1. Ba2MgAg4Zn3 (space group P-4m2): r2SCAN avg. Bader charge (Ba) 1.25 e, avg. Bader charge (Mg) 1.29 e, avg. Bader charge (Ag) -0.88 e, avg. Bader charge (Zn) -0.09 e
2. PdRhSe3 (space group R-3): r2SCAN EFG Vzz (Rh) -0.09 ×10²¹ V/m², EFG asymmetry parameter η at the Rh site 0.00, EFG Vzz (Se) -15.7 ×10²¹ V/m², EFG asymmetry parameter η at the Se site 0.19
3. ScTi3Mn8 (space group C2/m): r2SCAN bulk modulus B0 58 GPa
4. RbSr(CO3)F (space group P-6m2): r2SCAN largest electro-optic tensor element rij 3.26 pm/V, maximum electro-optic figure of merit n³r 12.2 pm/V, largest electro-optic n³r normalised to the permittivity along the field 1.60 pm/V
5. HgBeS2 (space group Pna21), S on Hg's site: HSE06 (remark: further charges may be stable) double donor level (2+/+) above Ev 0.12 eV, double donor level (2+/+) below Ec 2.45 eV, donor level (+/0) above Ev 0.65 eV, donor level (+/0) below Ec 1.93 eV, transition level (0/2−) above Ev 1.71 eV, transition level (0/2−) below Ec 0.86 eV
6. α-Zr2O(PO4)2, electron transport: r2SCAN+SOC thermopower at 600 K for a doping level of 1e+18 cm⁻³ -707 μV K⁻¹, thermopower at 600 K for a doping level of 1e+19 cm⁻³ -508 μV K⁻¹, thermopower at 600 K for a doping level of 1e+20 cm⁻³ -310 μV K⁻¹, thermopower at 600 K for a doping level of 1e+21 cm⁻³ -118 μV K⁻¹
7. Fe3Si2 (space group R-3m): HSE06 computed energy band gap 0.00 eV
8. VNi6Si (space group P4/mmm), [100] axis strained uniaxially by +1.6%: r2SCAN computed energy band gap 0.00 eV
9. Ba3CrN3 (space group P6_3/m), electron transport: r2SCAN+SOC (remark: The undoped crystal's own electrons and holes change the coefficient by 10 μV/K or more up to 10²⁰ per cm³ at 300 K, up to 10²¹ at 600 K and up to 10²¹ at 900 K, and the second set's often at heavier doping and lower temperature too. Those values hang on the overlap, and on giving electrons and holes the same relaxation time. r2SCAN can close a real gap. HSE06 gives these bands no gap) thermopower at room temperature for a doping level of 1e+18 cm⁻³ -14 μV K⁻¹, thermopower at room temperature for a doping level of 1e+19 cm⁻³ -13 μV K⁻¹, thermopower at room temperature for a doping level of 1e+20 cm⁻³ -12 μV K⁻¹, thermopower at room temperature for a doping level of 1e+21 cm⁻³ 0 μV K⁻¹
10. Cu2GeSe3 (space group Cc): r2SCAN+SOC (remark: The undoped crystal's own electrons and holes change the coefficient by 10 μV/K or more up to 10¹⁹ per cm³ at 300 K, up to 10²⁰ at 600 K and up to 10²⁰ at 900 K, and the second set's often at heavier doping and lower temperature too. Those values, of which some even have their sign reversed, hang on the gap, and on giving electrons and holes the same relaxation time. r2SCAN usually makes a gap too narrow. HSE06 gives these bands a gap of 0.42 eV) intrinsic S at room temperature (DOS scattering model) -103 μV K⁻¹, intrinsic S at T = 600 K (DOS scattering model) -58 μV K⁻¹, intrinsic S at T = 900 K (DOS scattering model) -44 μV K⁻¹
11. Sr2IrTaO6 (space group Fm-3m), Mössbauer hyperfine parameters of 193Ir: r2SCAN Ir isomer shift relative to Ir metal -2.03 mm/s, Mössbauer quadrupole splitting of iridium 0.00 mm/s
12. GaSiTe3 (space group P-31m): r2SCAN+rVV10 LTC in the direction of easiest heat flow at room temperature from the phonon Boltzmann equation at the r2SCAN level 1.51 W/(m·K)
13. RhCuIn2 (space group P4/mmm): r2SCAN volume-normalized absorption cross section of a small nanosphere in water (400–700 nm) 19 μm²/μm³, volume-normalized absorption cross section of a small nanosphere in water (700–1350 nm) 8.5 μm²/μm³
14. La2Ce2Au3Ga (space group Pmm2), 1/1 SL: r2SCAN magnetic moment per atom 0.34 μB/atom
15. cubic Sc2O3 (space group Ia-3), (V_Sc–Zr_Sc) defect complex: HSE06 pair binding energy for EF at midgap (energy released on pairing) 0.99 eV, pair binding energy for EF at the CBM (energy released on pairing) 0.02 eV, pair binding energy for neutral pair from neutral constituents (energy released on pairing) 3.78 eV
16. AgRhF4 (space group P2_1/c), electron transport: r2SCAN+SOC (remark: The undoped crystal's own electrons and holes change the coefficient by 10 μV/K or more up to 10¹⁸ per cm³ at 600 K and up to 10¹⁹ at 900 K, and the second set's often at heavier doping and lower temperature too. Those values hang on the gap, and on giving electrons and holes the same relaxation time. r2SCAN usually makes a gap too narrow. HSE06 gives these bands a gap of 2.27 eV) peak relaxation-time-normalized power factor at room temperature 9.9 ×10¹⁰ W/(m K² s), peak relaxation-time-normalized power factor at 600 K 22 ×10¹⁰ W/(m K² s), peak relaxation-time-normalized power factor at 900 K 31 ×10¹⁰ W/(m K² s)
17. FeRuRhGa (space group F-43m): r2SCAN magnetic moment per atom 1.05 μB/atom
18. (001) Cr3Ir7 surface (space group C2/m): r2SCAN work function φ 4.45 eV
19. forsterite (Mg2SiO4) (space group Pnma), interstitial Si, in the growth that favours it most: r2SCAN with HSE06 band edges (remark: further charges may be stable) formation energy in the +4 charge state with the Fermi level at the valence band maximum -8.49 eV, formation energy in the +3 charge state with the Fermi level at the valence band maximum -5.49 eV, formation energy in the +2 charge state with the Fermi level at the valence band maximum -2.40 eV, formation energy in the +1 charge state with the Fermi level at the valence band maximum 2.38 eV, formation energy in the 0 charge state with the Fermi level at the valence band maximum 7.38 eV
20. Ta3Si2 (space group P4/mbm): HSE06 density of electronic states g(E) within roughly 0.4 eV on either side of the Fermi level 0.419 states/eV per atom
21. Nb5Sn (space group Cmmm), (100) surface, 9.2 Å film: r2SCAN+SOC (remark: doubtful: it includes the strain energy of another functional's geometry) surface energy 2.09 J/m2
22. cubic AlAs(100)/zinc-blende BeTe(100), fit 2: r2SCAN+rVV10 with HSE06 band edges valence band offset of the film with respect to the substrate -0.630 eV, conduction band offset of the film with respect to the substrate -1.03 eV
23. C8H12N2S2Zn2 (space group Cmc2_1): r2SCAN+rVV10 average atomic basin volume of nitrogen from Bader analysis 12.9 Å^3, average atomic basin volume of hydrogen from Bader analysis 5.1 Å^3, average atomic basin volume of zinc from Bader analysis 12.8 Å^3, average atomic basin volume of carbon from Bader analysis 9.5 Å^3, average atomic basin volume of sulfur from Bader analysis 28.3 Å^3
24. TcB3O8 (space group P2_1): r2SCAN+rVV10 formation enthalpy -2.09 eV per atom
25. ScSbO3 (space group C2/m): PBEsol average electron effective mass 0.80 m_0
26. Ba2AgAuAsP (space group Cm): PBEsol (remark: doubtful: it relaxed to a cell whose proportions differ from the given one's by over 8%) formation enthalpy -0.86 eV per atom
27. Sc3Hf4NbN8 (space group P4/mmm): r2SCAN mass density 9.64 g cm⁻³, formation energy ΔEcp relative to the most competing phases 37 meV/atom, E_coh per atom 7.11 eV per atom, DOS(EF) 0.29 per eV per atom
28. FeRu3Al4 (space group Im-3m): r2SCAN largest atom-resolved magnetic moment 2.37 Bohr magnetons, magnetization 0.00 T, unsigned degree of spin polarisation at EF 0.00 %, energy of the lowest non-ferromagnetic order relative to the ferromagnetic state -49 meV per magnetic atom
29. BN (space group F-43m), +0.75% [110]/[001] shear strain: SevenNet-l3i5 (machine-learned potential) wavenumber of the lowest-lying optical phonon at the Brillouin zone centre (negative if imaginary) 792.6 cm-1
30. Sc4Al3N7 (space group R3m): HSE06 computed minimum direct band gap 2.555 eV
31. Mg4HgS5 (space group R3m), at 300 K: r2SCAN cubic anharmonic force as a percentage of the harmonic force at classical thermal displacements 23, percentage share of four-phonon interactions in the scattering of heat-conducting phonons 20, coherence contribution to lattice thermal conductivity in percent 4
32. Zn4SeS3 (space group P-43m), V_Zn^{×}, Zn-rich: r2SCAN E_f (unrelaxed) 4.48 eV